First-principles data

cubic CdTe(111)B/hexagonal MoTe₂(0001) interface
functional: r²SCAN+rVV10 with HSE06 band edges
valence offset (film less substrate): 0.32 eV
conduction offset (film less substrate): 0.41 eV
measured: the interface of MoTe2 with CdTe: valence band offset 0.03 eV (MoTe2's edge is the higher, CdTe(111) film on MoTe2(0001), photoemission)

PbNpZrO₆ (P3̄1c)
functional: r²SCAN
sizes of spin moments (with spin-orbit coupling, Np): 0.93 μB
net spin moment (with spin-orbit coupling): 0.94 μB per formula unit

SiGe (Pmma)
functional: GGA-PBEsol
computed smallest direct gap: 0.484 eV

SrScAg₂ (P4/mmm)
functional: PET-OMAD-S (machine-learned potential)
lowest optical phonon at the zone centre (negative if imaginary): 76.51 cm⁻¹

Cd₂Ge₃O₈ (C2/m)
functional: HSE
computed least direct gap: 3.68 eV
computed band gap with spin-orbit coupling: 3.60 eV

AgScSe₂ (P3̄m1)
functional: HSE
computed band gap: 1.52 eV

NiPt₂Sn₄ (C2/m)
functional: r²SCAN
elastic constant (C44): 39.1 GPa
elastic constant (C55): 42.4 GPa
elastic constant (C66): 45.4 GPa
elastic constant (C15): -18.4 GPa
elastic constant (C25): 8.9 GPa
elastic constant (C35): 13.1 GPa

ordered CdSe₀.₇₅S₀.₂₅ (Pmn2₁)
functional: r²SCAN+rVV10
volume: 27.5 Å³/atom

Hf₂InC (R3m)
functional: GGA-PBEsol
lowest optical phonon at the zone centre (negative if imaginary): 76.48 cm⁻¹

Cs₂CuI₂Br₄ (I4/mmm)
functional: r²SCAN+rVV10
magnetisation: 0.037 T

CsNaTe (P4/nmm), holes
functional: HSE06 + SOC
Seebeck coefficient at 900 K (doping 1e+18 per cm³): 674 μV/K
Seebeck coefficient at 900 K (doping 1e+19 per cm³): 476 μV/K
Seebeck coefficient at 900 K (doping 1e+20 per cm³): 286 μV/K
Seebeck coefficient at 900 K (doping 1e+21 per cm³): 143 μV/K

Zr₂Ti₄Zn₃N₃ (C2/c)
functional: r²SCAN
electrons per atom (filled shells, N 2p): 4.1
band centre from the Fermi level (filled shells, N 2p): -5.37 eV

Pt₃InO₆ (Cmmm)
functional: r²SCAN
electrons per atom (filled shells, Pt 5d): 8.0
band centre from the Fermi level (filled shells, Pt 5d): -4.06 eV
electrons per atom (filled shells, In 5s): 0.7
band centre from the Fermi level (filled shells, In 5s): -6.43 eV
electrons per atom (filled shells, In 5p): 0.7
band centre from the Fermi level (filled shells, In 5p): -5.97 eV

ScAuTe₂ (R3̄m)
functional: SevenNet-0 (machine-learned potential)
shear modulus (Hill average): 11.84 GPa
Young's modulus (Hill average): 32.17 GPa
elastic constant C11: 41.07 GPa
elastic constant C12: 20.14 GPa
elastic constant C13: 40.73 GPa
elastic constant C33: 132.0 GPa

MgNiFe₄O₈ (R3m)
functional: r²SCAN+U and HSE06
strongest infrared line: 334 cm-1
strongest infrared line's intensity: 3175 km/mol
total infrared intensity: 10802 km/mol
highest polar longitudinal frequency: 691 cm-1

SrSiF (R-3m)
functional: r²SCAN
mean Bader basin volume (Sr): 18.0 Å³
mean Bader basin volume (Si): 26.4 Å³
mean Bader basin volume (F): 15.8 Å³

Sr3PtO6 (R-3)
functional: r²SCAN
plasma frequency: 0.95 eV
rms Fermi velocity: 0.90 ×10⁵ m/s
resistivity times mean free path: 52.2 ×10⁻¹⁶ Ω m²
lowest plasma frequency: 0.79 eV
highest plasma frequency: 1.02 eV
resistivity times mean free path along best axis: 46.2 ×10⁻¹⁶ Ω m²

La₂PdPtO₆ (C2/m)
functional: r²SCAN
elastic constant (C46): -9.7 GPa

Cs₂La₂PaSe₆ (C2/m), at a temperature of 300 K
functional: r²SCAN+rVV10
frequency below which heat is carried (50%): 33 cm-1
frequency below which heat is carried (90%): 91 cm-1

NiRuAs₆ (C2/m)
functional: r²SCAN
volume: 18.5 Å³/atom

Ge₂OF₄ (Cc), electrons
functional: r²SCAN + SOC
Seebeck coefficient at 900 K (doping 1e+18 per cm³): -708 μV/K
Seebeck coefficient at 900 K (doping 1e+19 per cm³): -510 μV/K
Seebeck coefficient at 900 K (doping 1e+20 per cm³): -312 μV/K
Seebeck coefficient at 900 K (doping 1e+21 per cm³): -122 μV/K

La₃YFe₄O₁₂ (Pm)
functional: r²SCAN+U and HSE06
remark: signs depend on the cell's orientation
piezoelectric strain coefficient (d11): -2.3 pC/N
piezoelectric strain coefficient (d12): 0.2 pC/N
piezoelectric strain coefficient (d13): 1.8 pC/N
piezoelectric strain coefficient (d15): 0.2 pC/N
piezoelectric strain coefficient (d24): -1.9 pC/N
piezoelectric strain coefficient (d26): -2.3 pC/N

Hg2SnSe4 (I-4), (001) surface
functional: r²SCAN+rVV10
surface energy: 0.36 J/m2

Rb₂₁Ge₅O₄ (I4̄)
functional: GGA-PBEsol
volume: 56.8 Å³/atom

ScPd₅Cu₂ (Pbam)
functional: r²SCAN
plasma frequency: 4.07 eV
rms Fermi velocity: 6.16 ×10⁵ m/s
resistivity times mean free path: 19.3 ×10⁻¹⁶ Ω m²
lowest plasma frequency: 3.26 eV
highest plasma frequency: 4.70 eV
resistivity times mean free path along best axis: 15.6 ×10⁻¹⁶ Ω m²

ordered Mg₀.₅Zn₀.₅Se (I4̄2d), magnesium monovacancy, at the chemical potential limit most favorable to the defect
functional: r²SCAN+rVV10 with HSE06 band edges
remark: further charges may be stable
formation energy with Fermi level at valence band top (charge +3): 1.43 eV
formation energy with Fermi level at valence band top (charge +2): 1.26 eV
formation energy with Fermi level at valence band top (charge 0): 2.50 eV
formation energy with Fermi level at valence band top (charge -1): 2.99 eV
formation energy with Fermi level at valence band top (charge -2): 4.55 eV

Ca2AgZnN (P21/m)
functional: r²SCAN
shear modulus: 19.8 GPa
Young's modulus: 52.8 GPa
Poisson ratio: 0.33
density: 4.50 g/cm³
hydrostatic bulk modulus: 51.4 GPa
universal anisotropy index: 2.5

Fe₆CN₂ (P3̄1m)
functional: OFR2
magnetic moment: 1.04 μB/atom

BeGaAsTe(102) (I2₁2₁2₁)
functional: r²SCAN
surface ionization energy: 5.31 eV

Er3CuGeS7 (P63)
functional: r²SCAN
elastic constant (C11): 134 GPa
elastic constant (C12): 43.5 GPa
elastic constant (C13): 55.2 GPa
elastic constant (C33): 67.3 GPa
elastic constant (C44): 40.9 GPa

LaZrCu₁₀ (Pmmm)
functional: r²SCAN
resistivity times mean free path along worst axis: 15.2 ×10⁻¹⁶ Ω m²

Ta₂Ru₆B (Fm3̄m)
functional: PBEsol with the coupling to phonons
Sommerfeld coefficient γ: 24.23 mJ/(mol K²)